- Ir8Fe (I4/mmm, tetragonal): GGA-PBEsol total spin moment 1.39 μB per formula unit
- NaTlFe2Te4 (C2): PBE0 total spin moment 0.00 μB per formula unit
- CuSO4·5H2O (P-1): BEEF-vdW total magnetization per formula unit 1.00 μB
- CoLuC (P4/mmm, tetragonal): r²SCAN magnetic moment 0.00 μB per formula unit
- Ga3Ce3Ge2O10S3 (P-62c, hexagonal): r2SCAN+D3 net moment 3.00 μB/formula unit
- Heusler MnNi2Ge: PW91 total spin moment per formula unit 3.87 μB
- Pt3Mg2Sc3 (P63/mcm, hexagonal): r²SCAN magnetic moment 0.00 μB per formula unit
- Ag9Ti4C3 (P-3m1, trigonal): r²SCAN total spin moment per formula unit 0.00 μB
- Ti2LaO5 (Pmmn, orthorhombic): r²SCAN magnetic moment per formula unit 0.00 μB
- PbY3Bi4Te12 (R3m): r2SCAN+rVV10 net magnetic moment 0.00 μB/formula unit
- ZnFe2Ta (Fm-3m, cubic): r²SCAN magnetic moment 0.00 μB/formula unit
- Re2YSi2 (I4/mmm, tetragonal): r²SCAN total spin moment 0.00 μB/formula unit